Calculations on monoclinic Mg$_{3}$TeSe$_{2}$ (101) in Cc, monoclinic (Mg termination above MgTeSe$_{2}$, from the bulk band edges) with HSE06 yield a surface ionization energy of 6.5 eV.
With r²SCAN, we obtain for rhombohedral In$_{2}$S$_{3}$ in R$\bar{3}$, rhombohedral (at 300 K) a frequency below which heat is carried (50%) of 34 cm-1 and a frequency below which heat is carried (90%) of 96 cm-1.
With HSE06, we obtain for Ca6Te5Se in C2/m a calculated band gap of 2.3 eV.
Calculations on tetragonal ordered Hf$_{2.5}$Ti$_{0.5}$In in I4/mmm, tetragonal with r²SCAN yield a colour CIELAB (L*) of 79, a colour CIELAB (a*) of -2, a colour CIELAB (b*) of 6 and a colour CIELAB (C*) of 6.
With r2SCAN+rVV10 and r2SCAN, we obtain for orthorhombic PO$_{2}$F in P2$_{1}$2$_{1}$2$_{1}$, orthorhombic a largest harvesting figure of 0.59 GPa.
Calculations on Zn2Ge2AsP3 in C2 with r²SCAN (remark: signs depend on the cell's orientation) yield a Pockels coefficient (r63) of 1.81 pm/V and a Pockels coefficient (r22) of 0.07 pm/V.
Calculations on hexagonal Rh$_{2}$Cs$_{3}$F$_{9}$ in P6$_{3}$/mmc, hexagonal with r²SCAN yield a vibrational free energy (50 K) of 42 meV/atom, a vibrational free energy (100 K) of 37 meV/atom, a vibrational free energy (200 K) of 18 meV/atom, a vibrational free energy (298 K) of -12 meV/atom, a vibrational free energy (600 K) of -141 meV/atom and a vibrational free energy (1000 K) of -371 meV/atom.
With r²SCAN, we obtain for monoclinic Na$_{2}$Ba$_{2}$B$_{10}$O$_{19}$H$_{2}$ in C2, monoclinic an elastic constant (C44) of 10.4 GPa, an elastic constant (C55) of 59.5 GPa, an elastic constant (C66) of 63.6 GPa, an elastic constant (C15) of -13.5 GPa, an elastic constant (C25) of -0.6 GPa and an elastic constant (C35) of -2.8 GPa.
Calculations on TiVMoO6 in P42nm with r2SCAN+U shifted to the HSE06 gap yield a refractive index at long wavelengths of 2.64, an electronic permittivity of 6.99, a refractive index at 589 nm of 2.84, a birefringence at long wavelengths of 0.132, a birefringence at 589 nm of 0.031 and an onset of direct absorption at 1 per μm of 1.72 eV.
With HSE06, we obtain for triclinic C$_{16}$H$_{13}$NO$_{4}$ in P$\bar{1}$, triclinic a calculated least direct gap of 2.85 eV and a calculated band gap with spin-orbit coupling of 2.81 eV.
Calculations on C12H14Cl2N2Sn in P21/c with r2SCAN+rVV10 yield an elastic constant (C46) of -1.5 GPa.
Calculations on Hf2Fe2Al in Cmmm with r²SCAN yield a log moment slope with log volume of 1.18.
With HSE06, we obtain for LaPrO2Te in I4mm, no. 107 (remark: 4f levels left out) a calculated band gap of 2.6 eV.
Calculations on rhombohedral RhFe$_{3}$Zn$_{2}$O$_{8}$ in R$\bar{3}$m, rhombohedral with r2SCAN+U yield an elastic constant (C11) of 294 GPa, an elastic constant (C12) of 141 GPa, an elastic constant (C13) of 134 GPa, an elastic constant (C33) of 297 GPa, an elastic constant (C44) of 54.7 GPa and an elastic constant (C14) of 10.3 GPa.
With HSE06, we obtain for trigonal Cu$_{2}$Ni$_{7}$ in P$\bar{3}$1m, trigonal (at 4 GPa) a calculated band gap of 0.0 eV.
With r2SCAN+rVV10, we obtain for orthorhombic GaAg$_{2}$SbTe$_{4}$ in Fmm2, orthorhombic a volume of 32 Å³ per atom.
Calculations on N vacancy in Ca2NF in Fd-3m with r2SCAN with HSE06 band edges yield an emission width at 300 K (electron capture at charge +2) of 0.48 eV.
Calculations on monoclinic AgP$_{3}$Se$_{6}$ in C2, monoclinic with r2SCAN with spin–orbit coupling (remark: The undoped crystal's own electrons and holes change the coefficient by 10 μV/K or more up to 10¹⁸ per cm³ at 900 K, and the second set's often at heavier doping and lower temperature too. Those values hang on the gap, and on giving electrons and holes the same relaxation time. r2SCAN usually makes a gap too narrow. HSE06 gives these bands a gap of 1.38 eV) yield a undoped conductivity over relaxation time (600 K) of 0.00025 ×10¹⁸ per Ω m s and a undoped conductivity over relaxation time (900 K) of 0.013 ×10¹⁸ per Ω m s.
Calculations on rhombohedral RhAl$_{3}$O$_{6}$ in R3, rhombohedral with r2SCAN+rVV10 yield a magnetic moment of 0.0 μB per atom.
Calculations on rhombohedral AlPd$_{3}$Ca$_{2}$ (0001) in R$\bar{3}$m, rhombohedral (half a layer of Al termination above Ca) with r²SCAN yield a work function of 2.8 eV.
Calculations on tetragonal RhZr$_{4}$ in I4/m, tetragonal with r²SCAN yield an elastic constant (C11) of 164 GPa, an elastic constant (C12) of 89.3 GPa, an elastic constant (C13) of 82.0 GPa, an elastic constant (C33) of 181 GPa, an elastic constant (C44) of 45.0 GPa and an elastic constant (C66) of 44.2 GPa.
With r²SCAN, we obtain for monoclinic Sc$_{3}$Se$_{2}$S$_{2}$ in C2/m, monoclinic a phonon-limited resistivity at 300 K of 33 μΩ cm.
With r²SCAN, we obtain for trigonal PbTi$_{8}$HfSi$_{2}$C$_{6}$ in P3m1, trigonal a shear modulus of 107.5 GPa and a Young's modulus of 268 GPa.
Calculations on monoclinic HgCu$_{2}$SiSeTe$_{3}$ in Cm, monoclinic (Cm order with 67% unlike pairs) with PBEsol yield a calculated band gap of 0.0 eV.
Calculations on cubic ordered W$_{0.875}$Mo$_{0.125}$ in Im$\bar{3}$m, cubic with r²SCAN yield a density of 18.06 g/cm³, an energy above competing phases of 8 meV/atom, a cohesive energy of 7.67 eV/atom and a states at Fermi level of 0.38 per eV per atom.
With r²SCAN, we obtain for a neutral Zr vacancy ($\mathrm{V_{Zr}}$) in rhombohedral CrTi$_{3}$ZrC$_{5}$ in R3m, rhombohedral (40-atom cell) a density of states within about 0.4 eV of the Fermi level of 0.355 states/eV per atom.
With r2SCAN+rVV10 shifted to the HSE06 gap, we obtain for monoclinic Cs$_{2}$Ge$_{3}$Br$_{8}$ in C2/m, monoclinic an onset of direct absorption at 1 per μm of 3.75 eV, a calculated onset above band gap of 0.32 eV, an onset of direct absorption at 10 per μm of 4.02 eV, a direct absorption at 589 nm of 0.00 per μm and an efficiency of an ideal solar cell 0.5 μm thick by direct absorption of 0.6 %.
Calculations on Cs2AgSnBr5 in Cmc21 with r2SCAN+rVV10 yield an energy above hull of 45 meV/atom, a cohesive energy of 3.02 eV/atom, a density of 4.54 g/cm³ and a formation energy with spin-orbit coupling of -1.284 eV/atom.
With r2SCAN+rVV10, we obtain for tetragonal MgLi$_{2}$H$_{4}$ in P4$_{1}$22, tetragonal a density of 1.03 g/cm³, an energy above competing phases of 13 meV/atom and a cohesive energy of 2.44 eV/atom.
Calculations on cubic TlPtHfLi in F$\bar{4}$3m, cubic with PBEsol yield a static dielectric constant of 26.
Calculations on NbFe2Pt3 in P4/mmm with r²SCAN yield a colour CIELAB (L*) of 83, a colour CIELAB (a*) of 1, a colour CIELAB (b*) of 4 and a colour CIELAB (C*) of 4.
With r2SCAN shifted to the HSE06 gap, we obtain for double perovskite OsSm$_{2}$LiO$_{6}$ (remark: 4f levels left out) a calculated onset above band gap of 0.26 eV, an onset of direct absorption at 10 per μm of 2.88 eV, a direct absorption at 589 nm of 0.00 per μm and an efficiency of an ideal solar cell 0.5 μm thick by direct absorption of 8.2 %.